DFT results

r2SCAN+rVV10 gives SnRbSb (space group No. 160) an energy above hull of 0.0 meV/atom, a cohesive energy of 2.79 eV/atom, a density of 4.70 g/cm³ and a formation energy with spin-orbit coupling of -0.426 eV/atom.

Boltzmann equation in PET-MAD, on a structure that the potential relaxed and DFT didn't predicts that NiBaO₃ (space group No. 194) (temperature: 300) has a share of the lattice thermal conductivity that is tunnelling between modes at 300 K by the Boltzmann equation in a learned potential of 0.80 %, a share of the heat-carrying phonons' scattering that is by four-phonon collisions at 300 K by the Boltzmann equation in a learned potential of 11.1 %, a free path beyond which half of the heat is carried at 300 K by the Boltzmann equation in a learned potential of 26.2 nm, a lattice thermal conductivity along a at 300 K by the Boltzmann equation in a learned potential of 3.19 W/(m K), a lattice thermal conductivity along b at 300 K by the Boltzmann equation in a learned potential of 3.19 W/(m K) and a lattice thermal conductivity along c at 300 K by the Boltzmann equation in a learned potential of 43.35 W/(m K).